Simulation summary

HSE run on antiferrodistortive TiSrO3, strontium vacancy (VSr) (remark: sensitive to the host's soft mode; the perfect host can distort, which the reference lacks) finished: metastable transition level ε(-1/-2) measured from the VBM = 0.30 eV, metastable transition level ε(-1/-2) measured down from the CBM = 3.08 eV
HSE run on monoclinic HfO2 (P21/c), Ca on Hf's site next to Y on Hf's site finished: metastable transition level ε(-2/-3) measured from the VBM = 1.22 eV, metastable transition level ε(-2/-3) measured down from the CBM = 4.46 eV
HSE run on Si, carbon–fluorine complex (C_Si–F_i) finished: metastable transition level ε(+1/0) measured from the VBM = 1.01 eV, metastable transition level ε(+1/0) measured down from the CBM = 0.13 eV, metastable transition level ε(0/-1) measured from the VBM = 0.71 eV, metastable transition level ε(0/-1) measured down from the CBM = 0.43 eV
HSE run on 4H-SiC, fluorine–nitrogen complex (FC–NC) (remark: F_C–N_C(+4) may not be converged) finished: metastable transition level ε(+4/+3) measured from the VBM = 0.81 eV, metastable transition level ε(+4/+3) measured down from the CBM = 2.33 eV
HSE run on Si2N2O (Cmc21), F on O's site next to F on O's site finished: metastable transition level ε(-1/-2) measured from the VBM = 3.95 eV, metastable transition level ε(-1/-2) measured down from the CBM = 2.66 eV
r²SCAN run on monoclinic ZrO2 (P21/c), C on O's site next to Y on Zr's site finished: metastable transition level ε(+4/+3) measured from the VBM = 1.12 eV, metastable transition level ε(+2/+1) measured from the VBM = 2.55 eV, metastable transition level ε(+1/0) measured from the VBM = 2.30 eV, metastable transition level ε(-1/-2) measured from the VBM = 2.53 eV, metastable transition level ε(-2/-3) measured from the VBM = 2.63 eV
r²SCAN run on bixbyite In2O3 (Ia-3), vacancy of In next to interstitial H finished: metastable transition level ε(0/-1) measured from the VBM = 0.78 eV, metastable transition level ε(-1/-2) measured from the VBM = 0.93 eV
HSE run on beta-Ga2O3, carbon–fluorine complex (CO–FO) (remark: the host may rearrange around C_O–F_O(+3)) finished: metastable transition level ε(+4/+3) measured from the VBM = 1.79 eV, metastable transition level ε(+4/+3) measured down from the CBM = 2.40 eV, metastable transition level ε(+3/+2) measured from the VBM = 2.46 eV, metastable transition level ε(+3/+2) measured down from the CBM = 1.73 eV
HSE run on beta-Si3N4 (P63/m), C on Si's site next to interstitial H finished: metastable transition level ε(+1/0) measured from the VBM = 2.96 eV, metastable transition level ε(+1/0) measured down from the CBM = 2.82 eV, metastable transition level ε(0/-1) measured from the VBM = 2.80 eV, metastable transition level ε(0/-1) measured down from the CBM = 2.97 eV, metastable transition level ε(-1/-2) measured from the VBM = 4.92 eV, metastable transition level ε(-1/-2) measured down from the CBM = 0.86 eV
HSE run on gallium arsenide GaAs, oxygen–silicon complex (OAs–SiAs) (remark: the host may rearrange around O_As–Si_As(-2)) finished: metastable transition level ε(-1/-2) measured from the VBM = 1.09 eV, metastable transition level ε(-1/-2) measured down from the CBM = 0.26 eV
HSE run on HfSiO4 (I41/amd), nitrogen–yttrium complex (NO–YHf) finished: metastable transition level ε(+3/+2) measured from the VBM = 1.45 eV, metastable transition level ε(+3/+2) measured down from the CBM = 5.80 eV
PBE0 run on indium gallium zinc oxide InGaZnO4 (P2/m), magnesium–vacancy complex (MgZn–VIn), atomically ordered alloy (remark: Mg_Zn–v_In(-2) can rearrange into a lower defect; Mg_Zn–v_In can rearrange into a lower defect) finished: metastable transition level ε(-1/-2) measured from the VBM = 1.63 eV
PBE0 run on alpha-quartz SiO2 (P3221), hydrogen in an interstitial position (H_i) finished: metastable transition level ε(+1/0) measured from the VBM = 5.96 eV, metastable transition level ε(0/-1) measured from the VBM = 5.08 eV
HSE run on alpha-Al2O3 (R-3c), N on O's site next to Zn on Al's site finished: metastable transition level ε(+2/+1) measured from the VBM = 1.77 eV, metastable transition level ε(+2/+1) measured down from the CBM = 6.34 eV, metastable transition level ε(+1/0) measured from the VBM = 1.54 eV, metastable transition level ε(+1/0) measured down from the CBM = 6.56 eV
r²SCAN run on gallium nitride GaN, beryllium–magnesium complex (BeGa–MgGa) (remark: the host may rearrange around Be_Ga–Mg_Ga(+1)) finished: metastable transition level ε(+1/0) measured from the VBM = -0.74 eV
HSE run on aluminum nitride AlN, carbon–calcium complex (CN–CaAl) finished: metastable transition level ε(+3/+2) measured from the VBM = 1.06 eV, metastable transition level ε(+3/+2) measured down from the CBM = 4.54 eV, metastable transition level ε(+2/+1) measured from the VBM = 1.19 eV, metastable transition level ε(+2/+1) measured down from the CBM = 4.41 eV, metastable transition level ε(+1/0) measured from the VBM = 0.49 eV, metastable transition level ε(+1/0) measured down from the CBM = 5.11 eV